When YHfCo6B4 (space group P6/mmm) (no spin) is calculated with DFT (r2SCAN), the D$_{calc}$ is 8.88 g cm⁻³, the atomization energy per atom is 5.73 eV atom⁻¹ and the N(E$_F$) is 0.408 per eV per atom.
We ran DFT (r2SCAN) on ScNi4Si (space group Cmmm) and found that its D$_{calc}$ is 6.82 g cm⁻³, its atomization energy per atom is 5.13 eV atom⁻¹ and its N(E$_F$) is 0.62 per eV per atom.
We ran DFT (r2SCAN) on TcCoSi (space group #62) and found that its D$_{calc}$ is 8.56 g cm⁻³, its energy relative to the most stable decomposition products is -32 meV per atom, its atomization energy per atom is 5.62 eV atom⁻¹ and its N(E$_F$) is 0.60 per eV per atom.
We ran DFT (r2SCAN) on BaLaRu$_2$O$_6$ (space group #65) and found that its D$_{calc}$ is 7.51 g cm⁻³, its energy relative to the most stable decomposition products is 59 meV per atom, its atomization energy per atom is 5.74 eV atom⁻¹ and its N(E$_F$) is 0.29 per eV per atom.
We ran DFT (r2SCAN) on MgMn$_2$N$_2$ (space group #12) and found that its D$_{calc}$ is 5.14 g cm⁻³, its energy relative to the most stable decomposition products is -6 meV per atom, its atomization energy per atom is 4.25 eV atom⁻¹ and its N(E$_F$) is 0.23 per eV per atom.
We ran DFT-PBE on MnIrGa (space group #156) and found that its D$_{calc}$ is 12.70 g cm⁻³, its energy relative to the most stable decomposition products is 73 meV per atom, its atomization energy per atom is 4.89 eV atom⁻¹ and its N(E$_F$) is 0.84 per eV per atom.
When half-Heusler FeZrTe is calculated with DFT (r2SCAN), the D$_{calc}$ is 8.21 g cm⁻³ and the atomization energy per atom is 4.65 eV atom⁻¹.
We ran DFT-PBE on Cs$_2$BaI$_4$ (space group #55) (without spin polarization) and found that its D$_{calc}$ is 3.72 g cm⁻³ and its atomization energy per atom is 2.91 eV atom⁻¹. Experiment gives Cs2BaI4 (phase not stated) a density of 4.5 g/cm³ (Eu-doped).
When AgSe$_2$ (space group #58) is calculated with DFT-PBEsol, the D$_{calc}$ is 6.53 g cm⁻³ and the N(E$_F$) is 0.44 per eV per atom.
When scheelite-type strontium chromate(VI) is calculated with DFT (r2SCAN), the D$_{calc}$ is 4.08 g cm⁻³, the energy relative to the most stable decomposition products is 14 meV per atom and the atomization energy per atom is 5.31 eV atom⁻¹. Experiment gives SrCrO4 (monoclinic, P21/c) a density of 3.895 g/cm³ (288 K).
We ran r²SCAN+U on CaNi$_2$O$_4$ (space group #88) and found that its D$_{calc}$ is 4.63 g cm⁻³.
When (NH$_4$)$_2$B$_4$O$_7$·H$_2$O (space group #43) is calculated with r²SCAN+rVV10, the D$_{calc}$ is 1.89 g cm⁻³, the energy relative to the most stable decomposition products is 19 meV per atom and the atomization energy per atom is 4.87 eV atom⁻¹.
We ran r²SCAN+rVV10 on Hf$_2$CS MAX phase (space group #194) and found that its D$_{calc}$ is 11.30 g cm⁻³, its atomization energy per atom is 7.57 eV atom⁻¹ and its N(E$_F$) is 0.143 per eV per atom.
We ran DFT (r2SCAN) on Bi(CO$_3$)F (space group #187) and found that its D$_{calc}$ is 4.81 g cm⁻³, its energy relative to the most stable decomposition products is 35 meV per atom and its atomization energy per atom is 4.87 eV atom⁻¹.
We ran r²SCAN+U on KV(SO4)2 (space group R-3) and found that its D$_{calc}$ is 2.97 g cm⁻³.
When Na$_3$O (space group #164) is calculated with r²SCAN+rVV10, the D$_{calc}$ is 1.73 g cm⁻³, the energy relative to the most stable decomposition products is 93 meV per atom, the atomization energy per atom is 2.51 eV atom⁻¹ and the N(E$_F$) is 0.15 per eV per atom.
When Hf$_9$Ta$_3$Re$_2$ (space group #194) is calculated with DFT (r2SCAN), the D$_{calc}$ is 14.49 g cm⁻³, the energy relative to the most stable decomposition products is 74 meV per atom, the atomization energy per atom is 6.97 eV atom⁻¹ and the N(E$_F$) is 0.93 per eV per atom.
We ran optB86b-vdW on Cs2SeBr6 (space group P-3m1) and found that its D$_{calc}$ is 4.44 g cm⁻³.
We ran DFT (r2SCAN) on Os$_4$Be$_2$Si$_3$ (space group #166) and found that its D$_{calc}$ is 12.44 g cm⁻³, its energy relative to the most stable decomposition products is 217 meV per atom, its atomization energy per atom is 6.22 eV atom⁻¹ and its N(E$_F$) is 0.39 per eV per atom.
When Cs$_2$Pd$_3$Se$_4$ (space group #69) is calculated with r²SCAN+rVV10, the D$_{calc}$ is 5.89 g cm⁻³, the energy relative to the most stable decomposition products is -77 meV per atom and the atomization energy per atom is 3.71 eV atom⁻¹.
We ran DFT-PBE on YAu$_6$Cd (space group #123) and found that its D$_{calc}$ is 14.74 g cm⁻³, its atomization energy per atom is 3.29 eV atom⁻¹ and its N(E$_F$) is 0.41 per eV per atom.
We ran DFT (r2SCAN) on Lu$_2$CrFeSi$_4$ (space group #38) and found that its D$_{calc}$ is 7.34 g cm⁻³, its atomization energy per atom is 4.97 eV atom⁻¹ and its N(E$_F$) is 0.24 per eV per atom.
We ran r²SCAN+rVV10 on NaAlTe$_2$ (space group #115) and found that its D$_{calc}$ is 3.76 g cm⁻³ and its atomization energy per atom is 3.21 eV atom⁻¹.
When orthorhombic MnCoSi (space group #62) is calculated with DFT (r2SCAN), the D$_{calc}$ is 6.55 g cm⁻³, the energy relative to the most stable decomposition products is -11 meV per atom, the atomization energy per atom is 4.67 eV atom⁻¹ and the N(E$_F$) is 0.22 per eV per atom.
We ran r²SCAN+rVV10 on RbReNCl5 (space group I4/mmm) and found that its D$_{calc}$ is 3.17 g cm⁻³ and its atomization energy per atom is 3.70 eV atom⁻¹.
When NiCr$_2$S$_4$ (space group #12) is calculated with r²SCAN+rVV10, the D$_{calc}$ is 4.30 g cm⁻³.
We ran DFT (r2SCAN) on NaLi$_2$Au$_4$ (space group #139) and found that its D$_{calc}$ is 10.91 g cm⁻³, its atomization energy per atom is 2.94 eV atom⁻¹ and its N(E$_F$) is 0.244 per eV per atom.
When PbNi$_2$I$_3$Cl$_3$ (space group #143) is calculated with r²SCAN+rVV10, the D$_{calc}$ is 5.08 g cm⁻³, the energy relative to the most stable decomposition products is 106 meV per atom and the atomization energy per atom is 3.12 eV atom⁻¹.
When KSb(PO$_4$)$_2$ (space group #148) is calculated with DFT (r2SCAN), the D$_{calc}$ is 3.47 g cm⁻³, the energy relative to the most stable decomposition products is -22 meV per atom and the atomization energy per atom is 4.92 eV atom⁻¹.
We ran DFT (r2SCAN) on Ga (elemental gallium) (space group #63) and found that its D$_{calc}$ is 6.39 g cm⁻³, its energy relative to the most stable decomposition products is 81 meV per atom, its atomization energy per atom is 2.76 eV atom⁻¹ and its N(E$_F$) is 0.31 per eV per atom. Measurements on Ga (Cmce) find a cohesive energy of 2.87 eV per atom (heat of atomization). Measurements on Ga (alpha (A11), Cmce) find a density of 5.91 g/cm³.
When MnO(OH) (manganese(III) oxide hydroxide) (space group #8) is calculated with r²SCAN+U, the D$_{calc}$ is 3.92 g cm⁻³ and the energy relative to the most stable decomposition products is 30 meV per atom. In experiments on MnO(OH) (phase not stated), the density is 4.3 g/cm³.
We ran DFT (r2SCAN) on Ca$_2$In$_5$Si (space group #123) and found that its D$_{calc}$ is 5.79 g cm⁻³, its energy relative to the most stable decomposition products is 157 meV per atom, its atomization energy per atom is 2.89 eV atom⁻¹ and its N(E$_F$) is 0.51 per eV per atom.